[r2SCAN+rVV10] Ba(110) on a Ni2Si(101) (Co2Si type) substrate: work of separation = 2.18 J/m², work of adhesion (at most twice the metal's surface energy) = 0.80 J/m², contact angle = 0 degrees, spacing = 2.16 Å
[r2SCAN+rVV10] cubic Co2MnSi(110)/cubic LaPt2(110): work of separation = 3.20 J/m², shortest distance across = 2.44 Å, contact potential = 1.39 eV
[r2SCAN+rVV10] Fm-3m Ag(110) on I-42d MgGeAs2(110) (remark: this method failed a lab check: work of separation): work of separation = 1.29 J/m²
[r2SCAN+rVV10] tetragonal MnIr(110)/body-centered tetragonal In(110): work of separation = 2.92 J/m², shortest distance across = 2.69 Å, contact potential = 0.761 eV
[r2SCAN+rVV10] AlB2-type YSi2(10-10)/cubic In2O3(110) (remark: this method failed a lab check: work of separation): work of separation = 1.90 J/m²
[r2SCAN+rVV10] body-centered tetragonal In(110)/hexagonal PtSn(10-10): work of separation = 1.54 J/m², shortest distance across = 2.70 Å, contact potential = -0.351 eV
[r2SCAN+rVV10] P63/mmc Ti2InN(0001) on Fm-3m PbSe(100) (remark: this method failed a lab check: work of separation): work of separation = 2.93 J/m²
[r2SCAN+rVV10] tetragonal CoPt(100)/tetragonal HgCdTe2(100) [zincblende (110)] (remark: this method failed a lab check: work of separation): work of separation = 1.93 J/m²
[r2SCAN+rVV10] bcc K(111)/fcc Ag(111): work of separation = 0.957 J/m², shortest distance across = 3.11 Å, contact potential = -2.22 eV
[r2SCAN+rVV10] hexagonal Mg(0001)/orthorhombic PtSi(101): work of separation = 2.60 J/m², shortest distance across = 2.68 Å, contact potential = -1.20 eV
[r2SCAN+rVV10] orthorhombic PdSi(101)/rhombohedral KErS2(0001) (remark: this method failed a lab check: work of separation): work of separation = 0.398 J/m²
[r2SCAN+rVV10] Bi(0001) on a ZnO(11−20) (wurtzite type) substrate (remark: this method failed a lab check: a work of adhesion's change between two substrates): work of separation = 0.570 J/m², work of adhesion (at most twice the metal's surface energy) = 0.570 J/m²
[r2SCAN+rVV10] half-Heusler YNiSb(110)/cubic Rb2S(110): work of separation = 0.945 J/m², shortest distance across = 2.33 Å, interface dipole = 2.45 eV
[r2SCAN+rVV10] cubic Xe(111)/trigonal SrMg2As2(0001), fit 3: work of separation = 0.150 J/m², shortest distance across = 3.50 Å, interface dipole = -0.376 eV
[r2SCAN+rVV10] cubic ScAl3(100)/zircon-type ZrSiO4(110) (remark: this method failed a lab check: work of separation): work of separation = 1.29 J/m²
[r2SCAN+rVV10] Mn5Si3-type Y5Si3(10-10)/rhombohedral PdCoO2(01-12), fit 3: work of separation = 3.28 J/m², shortest distance across = 2.14 Å, contact potential = -2.10 eV
[r2SCAN+rVV10] Pb(111) on a MoB(110) (α-MoB type) substrate: work of separation = 1.64 J/m², work of adhesion (at most twice the metal's surface energy) = 0.93 J/m², contact angle = 0 degrees, spacing = 2.17 Å
[r2SCAN+rVV10] I-43d Bi4Ge3O12(110) on I-43d Bi4Si3O12(110): work of separation = 1.23 J/m², shortest distance across = 2.17 Å, interface dipole = 0.07 eV
[r2SCAN+rVV10] R-3m BaTiF6(11-20) on R-3c Al2O3(0001): work of separation = 0.961 J/m², shortest distance across = 1.77 Å, interface dipole = 1.00 eV
[r2SCAN+rVV10] Ni(001) on a TaN(11−20) (ε-TaN structure) substrate: work of separation = 3.09 J/m², work of adhesion (at most twice the metal's surface energy) = 3.09 J/m², contact angle = 86.6 degrees, spacing = 1.77 Å
[r2SCAN+rVV10] P6/mmm ThIr5(0001) on P6/mmm AlB2(0001): work of separation = 6.12 J/m², shortest distance across = 2.45 Å, contact potential = 0.98 eV
[r2SCAN+rVV10] Fm-3m Na2S(111) on Fd-3m Ge(110), fit 2: work of separation = 0.272 J/m², shortest distance across = 2.90 Å, interface dipole = -1.13 eV
[r2SCAN+rVV10] cubic PdCu3(110)/cubic TiC(100): work of separation = 2.57 J/m², shortest distance across = 1.93 Å, contact potential = -0.18 eV
[r2SCAN+rVV10] tetragonal Ir3Si(101)/L12 NbRh3(111): work of separation = 5.55 J/m², shortest distance across = 2.54 Å, contact potential = 0.05 eV